Compound	Symmetry	Case	Method	Remark	Result
PdRhTa	I4mm	-	DFT-r2SCAN	-	plasma frequency 4.02 eV; rms Fermi velocity 4.15 ×10⁵ m/s; resistivity times mean free path 14.3 ×10⁻¹⁶ Ω m²; lowest plasma frequency 3.43 eV; highest plasma frequency 4.29 eV; resistivity times mean free path along best axis 12.0 ×10⁻¹⁶ Ω m²
UNa7S6	R3	-	DFT-HSE06	-	theoretical band gap 2.71 eV
La4Ge2Bi	I-42d	-	DFT-r2SCAN	-	field gradient Vzz (La) -5.98 ×10²¹ V/m²; field gradient's asymmetry (La) 1; quadrupole coupling size (La) 29.8 MHz; highest NQR line (La) 5.69 MHz; field gradient Vzz (Ge) 5.21 ×10²¹ V/m²; field gradient's asymmetry (Ge) 0.89
IrRh2ZrB	P4/mmm	-	DFT-r2SCAN	-	absorption of a small sphere in water (400 to 700 nm) 5.9 μm²/μm³; absorption of a small sphere in water (700 to 1350 nm) 4.1 μm²/μm³
tolbachite (copper(II) chloride)	C2/m	two-dimensional crystal, 3L	rev-vdW-DF2	-	cleavage energy 0.22 J/m2
PtNbSi	P-62m	-	DFT-r2SCAN	-	formation energy -0.81 eV/atom
AgZn3AlTeS4	P1	-	DFT-r2SCAN	-	formation energy -0.83 eV/atom
RhMg11Sr	C2/m	-	DFT-r2SCAN	-	unscreened plasma energy of free electrons 4.06 eV; least unscreened plasma energy over polarisations 3.64 eV; lowest plasmon 10.63 eV; plasmonic quality −ε1/ε2 at 633 nm 1.1; sunlight absorbed by an opaque piece 23 %; daylight through a 10 nm film 27 %
GaNiLu	Pnma	-	r2SCAN+rVV10	-	shear modulus 38 GPa; Young's modulus 102 GPa
Al2La6SiS14	P3	-	DFT-HSE06	-	theoretical least direct gap 3.09 eV; theoretical band gap with spin-orbit coupling 2.91 eV
Ga2Ag5Ba	Immm	(010) surface plane, d_slab = 11.3 Å	DFT-HSE06	doubtful	density of states within about 0.2 eV of the Fermi level 0.460 states/eV per atom
In2CdSiO6	R3	+2.25% biaxial strain parallel to (0001)	EV93	-	mean electronic relative permittivity 4.454; long-wavelength refractive index (mean over directions) 2.110; birefringence (extraordinary less ordinary index) -0.082
SiCCl3F3	C2/m	-	r2SCAN+rVV10	-	electron effective mass 2.40 m_e
VMoC	P3m1	interstitial H	DFT-r2SCAN	-	binding energy of one added H atom 0.13 eV; volume that one added H atom takes up 2.5 Å³; change of the cell's net moment with one H atom added 0.00 μB
VGd3O7	C222_1	-	DFT-r2SCAN	-	distance to the next valence band of its spin 0.08 eV
CdC4N2H4Cl2	C2/m	-	evGW0	-	theoretical band gap 5.67 eV
MnYGe	Pnma	-	DFT-r2SCAN	-	plasma frequency 1.18 eV; rms Fermi velocity 1.41 ×10⁵ m/s; resistivity times mean free path 53.5 ×10⁻¹⁶ Ω m²; lowest plasma frequency 0.92 eV; highest plasma frequency 1.45 eV; resistivity times mean free path along best axis 37.1 ×10⁻¹⁶ Ω m²
ZrGa2 on N-terminated diamond(110)	-	-	r2SCAN with HSE06 band edges	this method failed its lab check	electron barrier 2.90 eV; hole barrier 2.40 eV
MnCa2N2	C2/m	-	r2SCAN+SOC	-	orbital moments (spins along b, Mn) -0.015 μB
ordered Mg0.5Zn0.5Se	I-42d	Mg 2p core electrons, reference: magnesium, in space group 194	DFT-r2SCAN	-	binding energy from the valence band top 49.34 eV; binding energy shift -0.16 eV; initial state part of the shift -1.44 eV; screening part of the shift 1.28 eV
Sn2TlCs2Br7	I4/mmm	-	r2SCAN+rVV10 shifted to the HSE06 gap	-	refractive index at long wavelengths 2.27; electronic permittivity 5.15; refractive index at 589 nm 2.54; birefringence at long wavelengths 0.220; birefringence at 589 nm 0.317; onset of direct absorption at 1 per μm 1.44 eV
PdSr2Sb3	Pmm2	-	r2SCAN+rVV10	-	interband ε2 (0.5 eV) 18; interband ε2 (0.75 eV) 18; interband ε2 (1 eV) 21; interband ε2 (1.25 eV) 24; interband ε2 (1.5 eV) 23; interband ε2 (2 eV) 19
GaNiCu3Zr	R3m	-	PET-OMat-S (machine-learned potential)	-	shear modulus (Hill average) 45.08 GPa; Young's modulus (Hill average) 121.8 GPa; highest zone-centre vibration of the computed cell 347.5 cm⁻¹; Poisson's ratio (Hill average) 0.351; longitudinal speed of sound in a polycrystal 4.878 km/s; transverse speed of sound in a polycrystal 2.338 km/s
Ca3Si9B36C	R3m	at 600 K	DFT-r2SCAN	-	cubic forces at classical thermal displacements percent of harmonic 17; four phonon percent of heat carrying phonons scattering 4; tunnelling percent of conductivity 5
Bi2DyO4Br	P4/mmm	calculated at 600 K	DFT-r2SCAN	-	median speed (heat carriers along the worst direction) 1.6 km/s; median lifetime (heat carriers along the worst direction) 22 ps
IrZrSr2O6	I4/m	iridium–zirconium anti-site defect pair, charge: 0	DFT-r2SCAN	-	energy to exchange two nearby atoms 0.73 eV
gallium niobate	Pnc2	-	PET-OMAD-S (machine-learned potential)	-	lowest optical phonon at the zone centre (negative if imaginary) 113.4 cm⁻¹; mean lattice thermal conductivity at 300 K 4.662 W/(m K); mean lattice thermal conductivity at 300 K with a single isotope of each element 4.670 W/(m K)
ZrBa5N4F2	Amm2	(010) surface plane, outermost layer F, subsurface 2 Ba	DFT-r2SCAN	The ionisation energy lies outside the usual range, so it may be wrong	empty surface states below conduction bottom 0.82 eV; tensile surface stress averaged over directions 0.7 N/m
Ga3Ba3N5	P-1	-	r2SCAN shifted to the HSE06 gap	-	refractive index at 589 nm (at 37° from b) 2.52; refractive index at 589 nm (at 46° from a) 2.58; refractive index at 589 nm (at 33° from c) 2.65
ordered BeGe0.5Si0.5N2	I-4	calculated at 300 K	DFT-r2SCAN	-	median free path (heat carriers) 240 nm; median speed (heat carriers) 5.4 km/s; median lifetime (heat carriers) 42 ps
ordered W0.75Mo0.25N	Pmn2_1	(010) surface plane, d_slab = 11.4 Å	PBEsol+DMFT	-	largest lasting moment of a d shell in the paramagnet 0.142 μB; largest instantaneous moment of a d shell 1.726 μB; mass enhancement of the quasiparticles 1.053
Pd3Be	Cmcm	-	DFT-r2SCAN	-	elastic constant (C11) 225 GPa; elastic constant (C12) 168 GPa; elastic constant (C13) 133 GPa; elastic constant (C22) 214 GPa; elastic constant (C23) 161 GPa; elastic constant (C33) 223 GPa